First-principles data

## BaAg2AuIn in Imm2, #44
r2SCAN results
DOS at EF with SOC: 0.37 per eV per atom

## BaCa2SnI8 in P2/m, #10
r2SCAN+rVV10 results
volume per atom: 44 Å^3/atom